Formula  Space group  Method  Result
scandium titanium iron silicide ScTiFe3Si  P6_3mc, No. 186  DFT (r2SCAN)  cell volume 163.4 Å³; number of atoms in the cell 12
SnHg5Se5Te  P3m1, No. 156  PET-OMat-S (machine-learned potential)  conventional cell volume (Z = 1) 309.6 Å³; volume per atom 25.80 Å³
ordered Mg0.5Zn0.5O  Pna2_1, No. 33  DFT (r2SCAN)  cell volume V (16 atoms) 189.2 Å³
titanium monoantimonide  P2_13, No. 198  PET-MAD-S 1.6 (machine-learned potential)  conventional cell volume 157.9 Å³; number of atoms in the cell 8
chromium nitride  P-6m2, No. 187  DFT (PBE)  volume of the conventional unit cell (2 atoms) 16.10 Å³
MgAl2Se4  R-3m  DFT (r2SCAN)  unit cell volume (hexagonal axes) 517.6 Å³; number of atoms in the cell 21
platinum palladium germanide PtPdGe2  Pmc2_1, No. 26  DFT (PBEsol)  unit cell volume (Z = 2) 127.8 Å³
ordered Hf0.5Zr0.5O2  P-4m2, No. 115  DFT (r2SCAN)  conventional cell volume (6 atoms) 66.66 Å³
FrKLiAuTe2  P3m1, No. 156  DFT (r2SCAN)  unit cell volume 208.8 Å³; number of formula units Z 1
barium magnesium oxide Ba2Mg3O5  Cmc2_1, No. 36  DFT (r2SCAN)  conventional cell volume (Z = 16) 2322 Å³
CsGaSi3P4  P2_1/m, No. 11  vdW-DF-cx  conventional cell volume 457.4 Å³; number of atoms in the cell 18
calcium manganese rhodium phosphide CaMnRhP2  I-4m2, No. 119  MACE-MPA-0 (machine-learned potential)  unit cell volume 156.3 Å³; number of atoms in the cell 10